Q: What does r2SCAN with HSE06 band edges give for Fe on the Mg site (Fe_Mg) in ordered Mg0.5Hg0.5O in R-3m?
A: The zero phonon line (hole capture at charge 0) is 2.63 eV, the relaxation energy (hole capture at charge 0) is 0.20 eV, the emission peak if radiative (hole capture at charge 0) is 2.43 eV and the emission width at 300 K (hole capture at charge 0) is 0.24 eV.

Task: estimate the r2SCAN with HSE06 band edges result for an Al antisite on the N site (Al_N) in Al3O3N in R-3m.
Answer: zero phonon line (hole capture at charge +1) 4.16 eV, relaxation energy (hole capture at charge +1) 1.54 eV, mean phonon energy (hole capture at charge +1) 63 meV, lower bound on the Huang Rhys factor (hole capture at charge +1) 24.3, classical barrier to nonradiative capture (hole capture at charge +1) 1.12 eV and emission peak if radiative (hole capture at charge +1) 2.62 eV

Q: What does r2SCAN with HSE06 band edges give for Ti on the Si site (Ti_Si) in α-Si3N4 (site 6c at 0.08 0.51 0)?
A: The zero phonon line (hole capture at charge -1) is 4.17 eV, the relaxation energy (hole capture at charge -1) is 0.73 eV, the mean phonon energy (hole capture at charge -1) is 106 meV, the lower bound on the Huang Rhys factor (hole capture at charge -1) is 6.9, the classical barrier to nonradiative capture (hole capture at charge -1) is 4.05 eV and the emission peak if radiative (hole capture at charge -1) is 3.44 eV.

Q: What does r2SCAN with HSE06 band edges give for Si on the vanadium site (Si_V) in tetragonal zircon BiVO4 (remark: further charges may be stable)?
A: The zero phonon line (electron capture at charge 0) is 3.36 eV, the relaxation energy (electron capture at charge 0) is 1.37 eV, the mean phonon energy (electron capture at charge 0) is 55 meV, the lower bound on the Huang Rhys factor (electron capture at charge 0) is 24.8, the classical barrier to nonradiative capture (electron capture at charge 0) is 0.72 eV and the emission peak if radiative (electron capture at charge 0) is 1.99 eV.

Q: What does r2SCAN+rVV10 with HSE06 band edges give for H on S's site in 2H-WS2 in P63/mmc?
A: The zero phonon line (hole capture at charge -1) is 1.01 eV, the relaxation energy (hole capture at charge -1) is 0.16 eV, the mean phonon energy (hole capture at charge -1) is 58 meV, the lower bound on the Huang Rhys factor (hole capture at charge -1) is 2.7, the classical barrier to nonradiative capture (hole capture at charge -1) is 1.17 eV and the emission peak if radiative (hole capture at charge -1) is 0.86 eV.

Task: estimate the r2SCAN+rVV10 with HSE06 band edges result for S vacancy in Sb8Se9S3 in P-1 (site 2i at 0.18 0.94 0.12) (remark: further charges may be stable).
Answer: zero phonon line (hole capture at charge 0) 0.79 eV, relaxation energy (hole capture at charge 0) 0.61 eV, mean phonon energy (hole capture at charge 0) 8 meV, lower bound on the Huang Rhys factor (hole capture at charge 0) 78.4 and classical barrier to nonradiative capture (hole capture at charge 0) 0.01 eV

Q: What does r2SCAN with HSE06 band edges give for Li on the Sr site (Li_Sr) in Sr2B5O9(OH)·H2O in P1 (site 1a at 0.0 0.81 0.48) (remark: further charges may be stable)?
A: The zero phonon line (electron capture at charge 0) is 4.70 eV, the relaxation energy (electron capture at charge 0) is 1.81 eV, the mean phonon energy (electron capture at charge 0) is 126 meV, the classical barrier to nonradiative capture (electron capture at charge 0) is 1.16 eV, the emission peak if radiative (electron capture at charge 0) is 2.89 eV and the emission width at 300 K (electron capture at charge 0) is 1.13 eV.

Q: What does DFT-HSE06 give for a vacant B site (Vac_B) in hexagonal BN?
A: The zero phonon line (electron capture at charge 0) is 3.93 eV, the relaxation energy (electron capture at charge 0) is 0.44 eV, the mean phonon energy (electron capture at charge 0) is 123 meV, the lower bound on the Huang Rhys factor (electron capture at charge 0) is 3.6, the classical barrier to nonradiative capture (electron capture at charge 0) is 6.94 eV and the emission peak if radiative (electron capture at charge 0) is 3.49 eV.

Q: What does r2SCAN with HSE06 band edges give for interstitial Si in CaSiN2 in Pbca?
A: The zero phonon line (hole capture at charge -1) is 2.62 eV, the relaxation energy (hole capture at charge -1) is 0.75 eV, the mean phonon energy (hole capture at charge -1) is 69 meV, the lower bound on the Huang Rhys factor (hole capture at charge -1) is 10.8, the classical barrier to nonradiative capture (hole capture at charge -1) is 1.18 eV and the emission peak if radiative (hole capture at charge -1) is 1.88 eV.

Task: estimate the r2SCAN with HSE06 band edges result for O on the Se site (O_Se) in pyrite-type MgSe2.
Answer: zero phonon line (hole capture at charge -2) 1.46 eV, relaxation energy (hole capture at charge -2) 0.50 eV, mean phonon energy (hole capture at charge -2) 24 meV, lower bound on the Huang Rhys factor (hole capture at charge -2) 20.9, classical barrier to nonradiative capture (hole capture at charge -2) 0.46 eV and emission peak if radiative (hole capture at charge -2) 0.96 eV

Task: estimate the r2SCAN+rVV10 with HSE06 band edges result for a vacant Cd site (Vac_Cd) in ordered Hg0.25Cd0.75Cl2 in R-3m.
Answer: zero phonon line (electron capture at charge -1) 1.88 eV, relaxation energy (electron capture at charge -1) 1.68 eV, mean phonon energy (electron capture at charge -1) 23 meV, lower bound on the Huang Rhys factor (electron capture at charge -1) 71.6 and classical barrier to nonradiative capture (electron capture at charge -1) 0.01 eV

Q: What does r2SCAN with HSE06 band edges give for Al on the Ti site (Al_Ti) in ordered Hf0.5Ti0.5O2 in P2/c?
A: The zero phonon line (electron capture at charge 0) is 3.85 eV, the relaxation energy (electron capture at charge 0) is 1.04 eV, the mean phonon energy (electron capture at charge 0) is 55 meV, the lower bound on the Huang Rhys factor (electron capture at charge 0) is 18.9 and the emission peak if radiative (electron capture at charge 0) is 2.81 eV.

Task: estimate the r2SCAN with HSE06 band edges result for a vacant Zn site (Vac_Zn) in NaZnPO4 in P2_1/c.
Answer: zero phonon line (electron capture at charge -1) 3.23 eV, relaxation energy (electron capture at charge -1) 1.34 eV, mean phonon energy (electron capture at charge -1) 77 meV, lower bound on the Huang Rhys factor (electron capture at charge -1) 17.3, classical barrier to nonradiative capture (electron capture at charge -1) 0.67 eV and emission peak if radiative (electron capture at charge -1) 1.89 eV

Task: estimate the r2SCAN with HSE06 band edges result for a vacant Se site (Vac_Se) in ordered AgAlSe1.5S0.5 in C2 (site 2a at 0 0.71 0).
Answer: zero phonon line (hole capture at charge -1) 2.08 eV, relaxation energy (hole capture at charge -1) 0.28 eV, mean phonon energy (hole capture at charge -1) 27 meV, lower bound on the Huang Rhys factor (hole capture at charge -1) 10.2, classical barrier to nonradiative capture (hole capture at charge -1) 2.93 eV and emission peak if radiative (hole capture at charge -1) 1.80 eV

Task: estimate the DFT-HSE06 result for H in an interstitial position (H_i) in molybdenite (MoS2) in P6_3/mmc (remark: The perfect crystal gains by a distortion that a defect or a carrier set off in another calculation, so it is probably unstable at 0 K, and these numbers are for the undistorted form).
Answer: zero phonon line (hole capture at charge 0) 0.95 eV, relaxation energy (hole capture at charge 0) 0.54 eV, mean phonon energy (hole capture at charge 0) 44 meV, lower bound on the Huang Rhys factor (hole capture at charge 0) 12.4 and classical barrier to nonradiative capture (hole capture at charge 0) 0.08 eV

Task: estimate the r2SCAN with HSE06 band edges result for N on the O site (N_O) in NaHf2(AsO4)3 in R-3c (site 36f at 0.01 0.19 0.19).
Answer: zero phonon line (electron capture at charge 0) 3.56 eV, relaxation energy (electron capture at charge 0) 1.41 eV, mean phonon energy (electron capture at charge 0) 63 meV, lower bound on the Huang Rhys factor (electron capture at charge 0) 22.3, classical barrier to nonradiative capture (electron capture at charge 0) 0.83 eV and emission peak if radiative (electron capture at charge 0) 2.16 eV